Computed values

Formula & Symmetry & Theory & Result \\
\hline
Sc$_{5}$Si$_{2}$Se$_{2}$ & Cmce & r²SCAN & saturation magnetisation μ_0M_s 0.15 T; spin polarisation at the Fermi level -14 % \\
Pu$_{4}$YO$_{10}$ & I4/m & r²SCAN & saturation magnetisation μ_0M_s 0.91 T; spin polarisation at the Fermi level 100 % \\
SnTiCrO$_{6}$ & P4$_{2}$nm & r2SCAN+U & saturation magnetisation μ_0M_s 0.24 T \\
GdNa$_{3}$I$_{3}$Br$_{3}$ & R3 & r2SCAN+rVV10 & saturation magnetisation μ_0M_s 0.24 T \\
V$_{3}$Nb$_{3}$Li$_{4}$Sb$_{2}$O$_{16}$ & Cm & r2SCAN+U & saturation magnetisation μ_0M_s 0.070 T \\
MnMgBaF$_{7}$ & P2$_{1}$/c & r2SCAN+U & saturation magnetisation μ_0M_s 0.36 T \\
NaCrPu2N4 & Cmcm & r²SCAN & saturation magnetisation μ_0M_s 1.05 T; spin polarisation at the Fermi level 100 % \\
PtMnCoO$_{6}$ & P-31c & r2SCAN+U & saturation magnetisation μ_0M_s 0.27 T; spin polarisation at the Fermi level 99 % \\
ZnCuTiZr & Pma2 & r²SCAN & saturation magnetisation μ_0M_s 0.19 T; spin polarisation at the Fermi level -26 % \\
Ru$_{2}$Fe$_{3}$V$_{4}$ & P-3m1 & r²SCAN & saturation magnetisation μ_0M_s 0.56 T; spin polarisation at the Fermi level 16 % \\
FeAg$_{2}$TeO$_{6}$ & P2$_{1}$/c & r2SCAN+U & saturation magnetisation μ_0M_s 0.10 T; spin polarisation at the Fermi level -100 % \\
PaY$_{3}$Na$_{3}$S$_{8}$ & R-3m & r²SCAN & saturation magnetisation μ_0M_s 0.032 T \\